NbFePd6 (P4/mmm) by DFT-r2SCAN => DOS at EF 0.32 per eV per atom
Au9InSn2 (P4/mmm) by DFT-r2SCAN => theoretical electronic band gap 0.00 eV